Simulation summary

Crystal & Symmetry & Functional & Result \\
\hline
Y2HfTaZn12 & P-6m2 & r²SCAN & cell volume 263.2 Å³; number of atoms in the cell 16; volume per atom 16.45 Å³ \\
Sr2Ru4GaGeAs2 & Amm2 & HSE & unit cell volume (Z = 2) 382.6 Å³ \\